Computed values

* Rb2MgHgF6 in Fm-3m: DFT-r2SCAN energy above hull (E_hull) 0.0 meV/atom, crystal binding energy relative to isolated atoms 3.76 eV atom⁻¹, density 5.40 g/cc, ΔHf (incl. SOC) -2.858 eV atom⁻¹
* monoclinic LaSnBr5 in P2_1/m, No. 11: r2SCAN+rVV10 energy above hull (E_hull) 72 meV/atom, crystal binding energy relative to isolated atoms 3.76 eV atom⁻¹, density 4.70 g/cc, ΔHf (incl. SOC) -1.593 eV atom⁻¹
* triclinic C21H34O4SSi in P1, No. 1: r2SCAN+rVV10 energy above hull (E_hull) 177 meV/atom, crystal binding energy relative to isolated atoms 4.51 eV atom⁻¹, density 1.30 g/cc
* Cs3La2YTe6 in C2/m: r2SCAN+rVV10 energy above hull (E_hull) 5 meV/atom, crystal binding energy relative to isolated atoms 4.24 eV atom⁻¹, density 5.10 g/cc, ΔHf (incl. SOC) -1.720 eV atom⁻¹
* triclinic AuS2Br2 in P-1, No. 2: r2SCAN+rVV10 energy above hull (E_hull) 1 meV/atom, crystal binding energy relative to isolated atoms 2.69 eV atom⁻¹, density 5.09 g/cc, ΔHf (incl. SOC) -0.107 eV atom⁻¹
* monoclinic Pa2PN5 in C2/c, No. 15: DFT-r2SCAN energy above hull (E_hull) 0.0 meV/atom, crystal binding energy relative to isolated atoms 6.51 eV atom⁻¹, density 8.59 g/cc, ΔHf (incl. SOC) -1.519 eV atom⁻¹
* LiMnHP2O7 in P-1: r2SCAN+U energy above hull (E_hull) 26 meV/atom, density 3.07 g/cc
* trigonal SrFeIrO6 in P312, No. 149: r2SCAN+U energy above hull (E_hull) 46 meV/atom, density 5.85 g/cc, ΔHf (incl. SOC) -1.590 eV atom⁻¹
* monoclinic C8H8BrNO2 in P2_1/c, No. 14: r2SCAN+rVV10 energy above hull (E_hull) 284 meV/atom, crystal binding energy relative to isolated atoms 4.83 eV atom⁻¹, density 1.86 g/cc
* hexagonal RbCeSe2 in P6_3/mmc, No. 194: r2SCAN+rVV10 energy above hull (E_hull) 0.0 meV/atom, crystal binding energy relative to isolated atoms 4.66 eV atom⁻¹, density 4.84 g/cc
* triclinic C15H17NO2 in P-1, No. 2: r2SCAN+rVV10 energy above hull (E_hull) 147 meV/atom, crystal binding energy relative to isolated atoms 4.91 eV atom⁻¹, density 1.35 g/cc
* monoclinic C15H15ClO6 in P2_1, No. 4: r2SCAN+rVV10 energy above hull (E_hull) 226 meV/atom, crystal binding energy relative to isolated atoms 4.93 eV atom⁻¹, density 1.51 g/cc
* tetragonal CsAuCl3 perovskite: r2SCAN+rVV10 energy above hull (E_hull) 0.0 meV/atom, crystal binding energy relative to isolated atoms 3.03 eV atom⁻¹, density 4.98 g/cc, ΔHf (incl. SOC) -1.320 eV atom⁻¹
* triclinic Cd2Fe(PO4)2 in P-1, No. 2: r2SCAN+U energy above hull (E_hull) 17 meV/atom, density 4.61 g/cc
* rhombohedral CsTl2Sc3F12 in R-3m, No. 166: DFT-r2SCAN energy above hull (E_hull) 16 meV/atom, crystal binding energy relative to isolated atoms 5.15 eV atom⁻¹, density 4.41 g/cc, ΔHf (incl. SOC) -3.600 eV atom⁻¹
* monoclinic YSbO4 in P2_1/c, No. 14: DFT-r2SCAN energy above hull (E_hull) 0.0 meV/atom, crystal binding energy relative to isolated atoms 5.63 eV atom⁻¹, density 6.09 g/cc, ΔHf (incl. SOC) -2.622 eV atom⁻¹